Simulation summary

Compound	Space group	experimental value	Functional	Result
Cr1 La1 O4 Sr1	I4mm, No. 107	-	r²SCAN+U shifted to the HSE06 gap	zero-frequency electronic refractive index 2.07; high-frequency dielectric constant ε∞ 4.30; refractive index at a wavelength of 589 nm 2.12; static electronic birefringence 0.043; birefringence Δn at 589 nm 0.045; Abbe number 33
Ba2 Cr2 O13 Ti4	C2/m, No. 12	-	r²SCAN+U shifted to the HSE06 gap	zero-frequency electronic refractive index 2.12; high-frequency dielectric constant ε∞ 4.50; refractive index at a wavelength of 589 nm 2.18; static electronic birefringence 0.119; birefringence Δn at 589 nm 0.132; Abbe number 25
H1 In1 K2 O11 Si4	P2_1/m, No. 11	-	r²SCAN shifted to the HSE06 gap	zero-frequency electronic refractive index 1.56; high-frequency dielectric constant ε∞ 2.44; refractive index at a wavelength of 589 nm 1.58; static electronic birefringence 0.007; birefringence Δn at 589 nm 0.007; Abbe number 71
Al1 Am1 O6 Te1	P-31c, No. 163	-	r²SCAN shifted to the HSE06 gap	zero-frequency electronic refractive index 1.85; high-frequency dielectric constant ε∞ 3.41; refractive index at a wavelength of 589 nm 1.88; static electronic birefringence 0.006; birefringence Δn at 589 nm 0.015; Abbe number 31
Pu2H2IBr3	P3m1	-	r²SCAN+rVV10 shifted to the HSE06 gap	zero-frequency electronic refractive index 2.07; high-frequency dielectric constant ε∞ 4.27; refractive index at a wavelength of 589 nm 2.13; static electronic birefringence 0.094; birefringence Δn at 589 nm 0.139; Abbe number 19
Au1 S3 Sc1 Sn1	Cmcm, No. 63	-	r²SCAN shifted to the HSE06 gap	zero-frequency electronic refractive index 3.29; high-frequency dielectric constant ε∞ 10.8; refractive index at a wavelength of 589 nm 4.56; static electronic birefringence 0.252; birefringence Δn at 589 nm 1.503; photon energy hν at the 1 per micron onset of direct absorption 1.74 eV
Na2TlNpBr6	R3	-	r²SCAN+rVV10 shifted to the HSE06 gap	zero-frequency electronic refractive index 1.79; high-frequency dielectric constant ε∞ 3.19; refractive index at a wavelength of 589 nm 1.82; static electronic birefringence 0.004; birefringence Δn at 589 nm 0.008; Abbe number 32
Ac2H2TeSe	P-3m1	-	r²SCAN shifted to the HSE06 gap	zero-frequency electronic refractive index 2.58; high-frequency dielectric constant ε∞ 6.68; refractive index at a wavelength of 589 nm 2.76; static electronic birefringence 0.030; birefringence Δn at 589 nm 0.035; Abbe number 12
Br4 Cs2 O2 Pu1	P2_1/c, No. 14	-	r²SCAN+rVV10 shifted to the HSE06 gap	zero-frequency electronic refractive index 1.85; high-frequency dielectric constant ε∞ 3.42; refractive index at a wavelength of 589 nm 2.01; static electronic birefringence 0.052; birefringence Δn at 589 nm 0.167; photon energy hν at the 1 per micron onset of direct absorption 2.22 eV
Rh2O3(III)	-	-	r²SCAN shifted to the HSE06 gap	zero-frequency electronic refractive index 3.24; high-frequency dielectric constant ε∞ 10.5; refractive index at a wavelength of 589 nm 3.67; static electronic birefringence 0.165; birefringence Δn at 589 nm 0.256; photon energy hν at the 1 per micron onset of direct absorption 2.48 eV
Co2 O6 Pb1 Sb1	R3, No. 146	-	r²SCAN+U shifted to the HSE06 gap	zero-frequency electronic refractive index 2.11; high-frequency dielectric constant ε∞ 4.44; refractive index at a wavelength of 589 nm 2.19; static electronic birefringence 0.024; birefringence Δn at 589 nm 0.029; Abbe number 18
CsCuPaSe3	Cmcm	-	r²SCAN+rVV10 shifted to the HSE06 gap	zero-frequency electronic refractive index 2.34; high-frequency dielectric constant ε∞ 5.46; refractive index at a wavelength of 589 nm 2.52; static electronic birefringence 0.219; birefringence Δn at 589 nm 0.361; photon energy hν at the 1 per micron onset of direct absorption 2.20 eV
Tl2SnCl4F2	C2/m	-	r²SCAN+rVV10 shifted to the HSE06 gap	zero-frequency electronic refractive index 1.89; high-frequency dielectric constant ε∞ 3.58; refractive index at a wavelength of 589 nm 1.93; static electronic birefringence 0.029; birefringence Δn at 589 nm 0.030; Abbe number 30
Mg1 O9 Pb3 Ta2	P-3m1, No. 164	Mg1 O9 Pb3 Ta2 (cubic perovskite, Pm-3m): refractive index 2.475 (single crystal)	r²SCAN shifted to the HSE06 gap	zero-frequency electronic refractive index 2.40; high-frequency dielectric constant ε∞ 5.76; refractive index at a wavelength of 589 nm 2.50; static electronic birefringence 0.009; birefringence Δn at 589 nm 0.011; Abbe number 20
Mn1 O6 Si2 Sr1	C2/c, No. 15	-	r²SCAN+U shifted to the HSE06 gap	zero-frequency electronic refractive index 1.71; high-frequency dielectric constant ε∞ 2.91; refractive index at a wavelength of 589 nm 1.72; static electronic birefringence 0.032; birefringence Δn at 589 nm 0.033; Abbe number 63
Na2Ca2OsO6	C2/m	-	r²SCAN shifted to the HSE06 gap	zero-frequency electronic refractive index 2.09; high-frequency dielectric constant ε∞ 4.37; refractive index at a wavelength of 589 nm 1.76; static electronic birefringence 0.386; birefringence Δn at 589 nm 0.834; photon energy hν at the 1 per micron onset of direct absorption 1.63 eV
RaLaNiRuO6	I-4	-	r²SCAN+U shifted to the HSE06 gap	zero-frequency electronic refractive index 2.44; high-frequency dielectric constant ε∞ 5.94; refractive index at a wavelength of 589 nm 2.63; static electronic birefringence 0.033; birefringence Δn at 589 nm 0.037; photon energy hν at the 1 per micron onset of direct absorption 2.58 eV
Cu1 O6 V2	P-1, No. 2	-	r²SCAN shifted to the HSE06 gap	zero-frequency electronic refractive index 2.18; high-frequency dielectric constant ε∞ 4.74; refractive index at a wavelength of 589 nm 2.26; static electronic birefringence 0.253; birefringence Δn at 589 nm 0.283; Abbe number 20
TlPO3	P-421c	-	r²SCAN shifted to the HSE06 gap	zero-frequency electronic refractive index 1.84; high-frequency dielectric constant ε∞ 3.38; refractive index at a wavelength of 589 nm 1.88; static electronic birefringence 0.012; birefringence Δn at 589 nm 0.011; Abbe number 32
NaLiMn2F6	R3	-	r²SCAN+U shifted to the HSE06 gap	zero-frequency electronic refractive index 1.45; high-frequency dielectric constant ε∞ 2.11; refractive index at a wavelength of 589 nm 1.46; static electronic birefringence 0.004; birefringence Δn at 589 nm 0.004; Abbe number 73
Ac4O2S3F2	P-3m1	-	r²SCAN shifted to the HSE06 gap	zero-frequency electronic refractive index 2.12; high-frequency dielectric constant ε∞ 4.49; refractive index at a wavelength of 589 nm 2.18; static electronic birefringence 0.028; birefringence Δn at 589 nm 0.031; Abbe number 26
Ba3 Ca1 Cu6 La2 O13	Cm, No. 8	-	r²SCAN shifted to the HSE06 gap	zero-frequency electronic refractive index 2.33; high-frequency dielectric constant ε∞ 5.44; refractive index at a wavelength of 589 nm 2.56; static electronic birefringence 0.404; birefringence Δn at 589 nm 0.581; photon energy hν at the 1 per micron onset of direct absorption 2.63 eV
Ca2 La1 O6 Sb1	R-3, No. 148	-	r²SCAN shifted to the HSE06 gap	zero-frequency electronic refractive index 1.87; high-frequency dielectric constant ε∞ 3.50; refractive index at a wavelength of 589 nm 1.90; static electronic birefringence 0.037; birefringence Δn at 589 nm 0.039; Abbe number 43
Hf2 N2 O1	P1, No. 1	-	r²SCAN shifted to the HSE06 gap	zero-frequency electronic refractive index 2.48; high-frequency dielectric constant ε∞ 6.13; refractive index at a wavelength of 589 nm 2.57; static electronic birefringence 0.034; birefringence Δn at 589 nm 0.040; Abbe number 21